r2SCAN gives Y2Rh4ZnGe3 [P-4m2] a colour CIELAB (L*) of 77, a colour CIELAB (a*) of -3, a colour CIELAB (b*) of 3 and a colour CIELAB (C*) of 4.